According to r²SCAN, cubic Zr4BN3 in Pm-3m, no. 221 has a density ρ of 6.872 g cm⁻³, an average distance from each atom to its closest neighbor of 2.328 Å, a lattice constant a of 4.656 Å and a mean distance between the zirconium site and the 6 closest atoms of 2.328 Å.

At the r²SCAN+U level, trigonal MnEuTeO6 in P312, no. 149 shows a saturation magnetization of 0.99 T and a spin polarization ratio at the Fermi level of 100 %.

At the r²SCAN+rVV10 level, tetragonal indium sulphide in I41md, no. 109 shows a static dielectric constant ε0 of 7. In experiments on In2S3 (β, I41/amd), the static permittivity is 13.5 (300 K, n-type).

According to r²SCAN+U shifted to the HSE06 gap, monoclinic CoAmO3 (cobalt americium oxide) in C2/m, no. 12 has a zero-frequency electronic refractive index of 2.52, an optical permittivity ε_opt of 6.36, a real refractive index (589 nm) of 2.79, a long-wavelength birefringence of 0.255, a birefringence at 589 nm of 0.408 and a direct absorption edge (α = 1 μm⁻¹) of 2.58 eV.

At the r²SCAN level, orthorhombic HfMoCr intermetallic in Imma, no. 74 shows a bulk modulus B of 154 GPa.

At the r²SCAN level, tetragonal Ti3Si2 (titanium silicide) in P4/mbm, no. 127 shows a formation energy per atom of -0.8 eV per atom.

According to r²SCAN+rVV10, tetragonal ZnCuAgSiTe4 in I-4, no. 82 has a formation energy per atom of -0.2 eV per atom.

At the r²SCAN level, Ba2Au4Ge3Bi in P-4m2 shows a CIELAB lightness L* of 74, a color coordinate a* of -2, a CIELAB b* of -2 and a chroma C* of 3.

At the MACE-MPA-0 (machine-learned potential) level, hexagonal Mn3Pb intermetallic in P63/mmc, no. 194 shows a lowest zone-center optical phonon frequency (negative if imaginary) of 64.68 cm^-1.

At the r²SCAN level, the (111) face of cubic strontium iron molybdate in Fm-3m, no. 225 (outermost layer Fe, subsurface SrO3) shows a work function of 3.3 eV.

At the HSE06+SOC level, CdSnSbP in I212121 shows an intrinsic charge-carrier density (ni, 300 K) of 3.6e+15 per cm³, an intrinsic charge-carrier density (ni, 600 K) of 2.3e+17 per cm³ and an intrinsic charge-carrier density (ni, 900 K) of 1.4e+18 per cm³.

At the r²SCAN+U level, tetragonal LiTiVO4 (lithium titanium vanadium oxide) in P4322, no. 95 shows a density ρ of 3.85 g cm⁻³ and a formation energy with respect to competing phases of -6 meV per atom.

At the HSE06+SOC level, p-type carriers in hexagonal BaTl2 intermetallic in P63/mmc, no. 194 shows a Seebeck coefficient S at T = 300 K and doping concentration 1e+18 cm⁻³ of -12 uV/K, a Seebeck coefficient S at T = 300 K and doping concentration 1e+19 cm⁻³ of -10 uV/K, a Seebeck coefficient S at T = 300 K and doping concentration 1e+20 cm⁻³ of 4 uV/K and a Seebeck coefficient S at T = 300 K and doping concentration 1e+21 cm⁻³ of 8 uV/K.

At the r²SCAN+rVV10 level, I4/mmm Sm2O2Te(101) on P42/mnm MgH2(110) shows a work of separation W_sep of 0.92 J/m2, a shortest film–substrate distance of 2.04 Å and an interface dipole potential step ΔV of -2.00 eV.

At the r²SCAN+rVV10 level, tetragonal dizinc stannate in P4122, no. 91 shows a magnetic moment per atom of 0.0 Bohr magnetons per atom.

According to r²SCAN+rVV10, monoclinic Sr2SnBiAs (strontium tin bismuth arsenide) in P21/m, no. 11 has a main component Vzz of the EFG tensor at As of 17.7 ×10²¹ V/m², an EFG asymmetry parameter η at the As site of 0.02, a modulus of the arsenic nuclear quadrupole coupling e²Qq/h of 133 MHz and a frequency of the uppermost As NQR line of 66.7 MHz.

At the r²SCAN+rVV10 level, monoclinic CsRbWS4 (cesium rubidium tungsten sulfide) in P21/m, no. 11 shows a cV(298 K) of 0.301 kJ/(kg K).

At the r²SCAN level, MgTaN2 in P63/mmc (remark: the magnetic order is undecided) shows a magnetic moment per atom of 0.2 Bohr magnetons per atom.

At the HSE06+SOC level, free carriers (electrons) in triclinic Sr4PdTi3O12 (strontium palladium titanium oxide) in P-1, no. 2 shows a Seebeck coefficient S at T = 900 K and doping concentration 1e+18 cm⁻³ of -593 uV/K, a Seebeck coefficient S at T = 900 K and doping concentration 1e+19 cm⁻³ of -395 uV/K, a Seebeck coefficient S at T = 900 K and doping concentration 1e+20 cm⁻³ of -206 uV/K and a Seebeck coefficient S at T = 900 K and doping concentration 1e+21 cm⁻³ of -88 uV/K.

At the r²SCAN level, Ta2MnCo3 in R-3m shows an unscreened intraband plasma energy of 2.84 eV, a minimum unscreened ħω_p over polarizations of 2.56 eV, a first (lowest) plasmon energy of 18.89 eV, a plasmonic FOM (−Re ε/Im ε) at 633 nm of 0.15, a solar-weighted absorptance of an optically thick sample of 37 % and a T_lum (film thickness 10 nm) of 16 %.

According to r²SCAN+U+rVV10, Cr3SbO6 in R-3 has a magnetic moment per atom of 0.0 Bohr magnetons per atom.

At the r²SCAN level, Sr2RhPtAl4 in Amm2 shows a DOS(EF) of 0.44 per eV per atom.

According to r²SCAN+rVV10 shifted to the HSE06 gap, KYPaS4 in Imma has a refractive index n along [100] at λ = 589 nm of 2.09, a RI at 589 nm (along b) of 2.29 and a nc(589 nm) of 2.28.

At the r²SCAN+rVV10 level, an AgAuF4 (112) [I4/mcm]/KLuS2 (0001) [R-3m] junction shows a work of separation W_sep of 0.653 J/m2, a shortest film–substrate distance of 2.57 Å and an interface dipole potential step ΔV of 4.55 eV.

According to r²SCAN, hexagonal Ba3BO7P in P63mc, no. 186 has an electron DOS effective mass of 0.69 m_0, an effective density of states in the conduction band at 300 K of 1.4e+19 per cm³, an energy of the next conduction band above the lowest one of 0.19 eV, a mh of 2.3 m_0, a mh* (DOS) of 4.1 m_0 and an effective density of states in the valence band at 300 K of 2.1e+20 per cm³.

According to r²SCAN, tetragonal Mg3ZrAg4 intermetallic in P4/mmm, no. 123 has a width of the energy range where the principal components of Re ε differ in sign of 0.00 eV and an interband ε2 averaged over 800–2500 nm of 32.

At the r²SCAN level, CaNiRuB2 in I-4m2 shows a formation energy per atom of -0.5 eV per atom.

According to r²SCAN, tetragonal CuAg2SiS4 in I-4, no. 82 has a shear modulus μ of 16.8 GPa, a Young's modulus of elasticity of 46.9 GPa, a negative ratio of transverse to axial strain of 0.39, a density ρ of 4.49 g cm⁻³, a bulk modulus of 71.0 GPa and a universal anisotropy of 0.85.

At the r²SCAN level, Na3Sr(CO3)(PO4) in P21 shows a powder d_eff of 0.23 pm/V, a d_max for E(2ω) ∥ E(ω) of 0.33 pm/V and a Miller's rule coefficient Δ of 0.082 pm/V.

At the r²SCAN level, trigonal Ba2Au12Ga7 intermetallic in P-3, no. 147 shows a formation energy per atom of -0.4 eV per atom.

According to r²SCAN, LaCuMgS3 in P21/m has a bulk modulus B of 69 GPa.

At the r²SCAN+rVV10 level, orthorhombic RbSm2CuSe4 (rubidium samarium copper selenide) in Cmcm, no. 63 shows a cV(298 K) of 0.252 kJ/(kg K).